First-principles data

compound, symmetry, method, result
Ba2NbS6Sc, #225, r²SCAN, cell volume V (40 atoms) 967.8 Å³
Hf2O8TiV, #3, GGA-PBEsol, volume of the unit cell (12 atoms) 148.5 Å³
Ba2PdAgC, P4/mmm, r²SCAN, volume of the conventional unit cell (5 atoms) 135.7 Å³
CoF3K, #123, GGA-PBEsol, conventional cell volume 65.08 Å³; number of atoms in the cell 5; volume per atom 13.02 Å³
GaLaPd2, #166, MACE-MPA-0 (machine-learned potential), cell volume (hexagonal axes) 255.5 Å³; number of atoms in the cell 12
perovskite HgO3Ti, #167, SevenNet-0 (machine-learned potential), cell volume (hexagonal axes) 355.4 Å³; number of formula units Z 6
NaNi3O6, #8, r²SCAN, volume of the conventional unit cell (Z = 2) 230.4 Å³
C4HfZr5, #12, r²SCAN, cell volume V 310.6 Å³; number of formula units Z 2; volume per atom 15.53 Å³
Bi2Se3, #164, MACE-MPA-0+D3(BJ) (machine-learned potential), cell volume 144.0 Å³; number of atoms in the cell 5
AlO2Rb, #122, r²SCAN, unit-cell volume (Z = 4) 247.4 Å³
Cd2SeTe2Zn, #156, GGA-PBE, conventional cell volume 188.9 Å³; number of atoms in the cell 6
AlFeRu2, #166, PET-OMat-S (machine-learned potential), unit-cell volume (hexagonal axes) 159.4 Å³; number of formula units Z 3; volume per atom 13.28 Å³
Ru5PdSi4, P4/mmm, SevenNet-l3i5 (machine-learned potential), unit-cell volume (10 atoms) 131.1 Å³
AlAs5Ga2In2, #160, GGA-PBEsol, unit-cell volume (hexagonal axes) 745.9 Å³; number of formula units Z 3
HgOsY2, #225, r2SCAN+rVV10, conventional cell volume (Z = 4) 349.1 Å³
LaNO2Zr, #24, GGA-PBEsol, unit cell volume (20 atoms) 277.8 Å³
CeI6In2Rb, #146, r2SCAN+U, "unit cell volume (hexagonal axes, Z = 3) 1496 Å³"
Si2As2H7, P21/c, r²SCAN, unit cell volume 713.7 Å³; number of atoms in the cell 44; volume per atom 16.22 Å³
Al5Cu3Ru2, #12, HSE03, unit-cell volume (20 atoms) 281.5 Å³; volume per atom 14.08 Å³
Ba4O5Pb, #79, TM, conventional cell volume (20 atoms) 408.2 Å³
BiNi2O6Ti, #19, r2SCAN+U+rVV10, volume of the unit cell (Z = 8) 879.2 Å³
Nb2ZrO6, Immm, GGA-PBE, unit cell volume (Z = 2) 190.5 Å³
GaInLi2O4, #10, GGA-PBEsol, conventional cell volume (8 atoms) 79.17 Å³
Ag2KPSe4, #121, optPBE-vdW, cell volume 431.7 Å³; number of formula units Z 2; volume per atom 26.98 Å³